LaZnIn2 (C2/m) / PET-MAD-S 1.6 (machine-learned potential) / unit cell volume (Z = 2) 201.4 Å³